{"formula": "orthorhombic Sr₂Ta₂O₇(010)/tetragonal BaTiO₃(110)", "xc": "r2SCAN+rVV10 with HSE06 band edges", "valence band lineup (Sr₂Ta₂O₇ measured from BaTiO₃) [eV]": -0.968, "conduction band lineup (Sr₂Ta₂O₇ measured from BaTiO₃) [eV]": 0.105}
{"formula": "CaPdB₂O₆", "sg": "R-3", "xc": "r²SCAN", "electronic dielectric constant": 5.11, "ionic part of the relative permittivity": 4.59, "n": 2.26, "birefringence magnitude": 0.565, "normal-incidence reflectivity from ε_∞": 0.149, "optical polarizability [Å³ per formula unit]": 14.6}
{"formula": "GaScMgS₄", "sg": "Pnma", "xc": "r²SCAN", "electron Fröhlich coupling constant": 1.92, "conduction-band polaron binding energy [meV]": 90, "conduction-band polaron mass [m_e]": 2.0, "Frohlich coupling strength for holes": 1.64, "hole polaron binding energy [meV]": 77, "polaron-renormalized hole effective mass [m_e]": 1.4}
{"formula": "Cr₃SeI₆Br", "sg": "P3m1", "xc": "r2SCAN+U+rVV10", "magnitude of the Cr spin magnetic moment with spin-orbit coupling [μ_B]": 3.12, "magnitude of the Se spin magnetic moment with spin-orbit coupling [μ_B]": 0.28, "total spin moment M_spin with spin–orbit coupling (SOC) [μB per formula unit]": 9.05}
{"formula": "SnNb₂Hf", "sg": "P2₁/m", "xc": "PET-OMAD-S (machine-learned potential)", "remark": "doubtful", "average volume per atom [Å^3/atom]": 20}
{"formula": "KBaPO4", "sg": "Pnma", "case": "electrons", "xc": "HSE06 with spin–orbit coupling", "Seebeck coefficient (1e+18 cm⁻³ doping, 300 K) [μV/K]": -398, "Seebeck coefficient (1e+19 cm⁻³ doping, 300 K) [μV/K]": -208, "Seebeck coefficient (1e+20 cm⁻³ doping, 300 K) [μV/K]": -66}
{"formula": "Ba2Bi2Se5", "sg": "P-3m1", "xc": "r2SCAN+rVV10", "calculated lowest direct bandgap including spin-orbit interaction [eV]": 0.25}
{"formula": "FeCoTe₄", "sg": "P2/m", "xc": "r2SCAN+rVV10", "net magnetization [μB/atom]": 0.0}